With PBEsol, from the Fermi surface, we obtain for Chevrel phase NaMo6S8 an average plasma frequency of 1.85 eV.